First-principles data

Within r2SCAN, Al2S3 (C2/m) is found to have an Al–S nearest-neighbor distance of 2.23 Å.

Zr4MnN2 (Cmcm) was studied in r2SCAN, where its Zr–N nearest-neighbor distance equals 2.26 Å and its Zr–Mn nearest-neighbor distance equals 2.63 Å.

In6Ge2IrO8 (Fm-3m) was studied in r2SCAN, where its Ge–O nearest-neighbor distance equals 1.80 Å, its In–O nearest-neighbor distance equals 2.35 Å and its In–Ir nearest-neighbor distance equals 2.54 Å.

Within r2SCAN, CoNiCuAl (F-43m) is found to have a Co–Al nearest-neighbor distance of 2.46 Å, a Co–Cu nearest-neighbor distance of 2.46 Å and a Ni–Cu nearest-neighbor distance of 2.46 Å.

LiSrSeI (R-3m) was studied in r2SCAN+rVV10, where its Li–Se nearest-neighbor distance equals 2.55 Å, its Sr–Se nearest-neighbor distance equals 3.13 Å and its Sr–I nearest-neighbor distance equals 3.23 Å.

Within r2SCAN+rVV10, C21H30AgF6Sb (R3) is found to have a C–H nearest-neighbor distance of 1.08 Å, a Sb–F nearest-neighbor distance of 1.89 Å and an Ag–C nearest-neighbor distance of 2.34 Å.

Within r2SCAN, MgTi2Pt2 (P4/mbm) is found to have a Ti–Pt nearest-neighbor distance of 2.61 Å and a Mg–Pt nearest-neighbor distance of 2.89 Å.

Within r2SCAN+rVV10, Cs2RbInSb2 (Ibam) is found to have an In–Sb nearest-neighbor distance of 2.93 Å, a Rb–Sb nearest-neighbor distance of 3.60 Å and a Cs–Sb nearest-neighbor distance of 3.77 Å.

Within r2SCAN+U, KWF6 (P-1) is found to have a W–F nearest-neighbor distance of 1.89 Å and a K–F nearest-neighbor distance of 2.82 Å.

Ni5Ga2Sn (I4/mmm) was studied in r2SCAN, where its Ni–Ga nearest-neighbor distance equals 2.44 Å, its nearest-neighbour spacing d(Ni–Ni) equals 2.63 Å and its Ni–Sn nearest-neighbor distance equals 2.63 Å.

Within r2SCAN, Sc2Nb4Sn3C3 (C2/c) is found to have a Nb–C nearest-neighbor distance of 2.18 Å, a Sc–C nearest-neighbor distance of 2.29 Å and a Sc–Sn nearest-neighbor distance of 2.99 Å.

RbTiF5 (Imma) was studied in r2SCAN, where its Ti–F nearest-neighbor distance equals 1.84 Å and its Rb–F nearest-neighbor distance equals 2.85 Å.

MnPS (P21/c) was studied in r2SCAN, where its P–S nearest-neighbor distance equals 2.22 Å and its Mn–P nearest-neighbor distance equals 2.30 Å.

Rb2Nb3Br9 (C2/m) was studied in r2SCAN+rVV10, where its Nb–Br nearest-neighbor distance equals 2.60 Å and its Rb–Br nearest-neighbor distance equals 3.30 Å.

Within r2SCAN, K6InSn2 (R-3m) is found to have an In–Sn nearest-neighbor distance of 2.79 Å, a K–Sn nearest-neighbor distance of 3.62 Å and a nearest-neighbour spacing d(K–K) of 3.74 Å.

BaSrNF (R3m) was studied in r2SCAN, where its Sr–N nearest-neighbor distance equals 2.62 Å, its Ba–N nearest-neighbor distance equals 2.65 Å and its Sr–F nearest-neighbor distance equals 2.68 Å.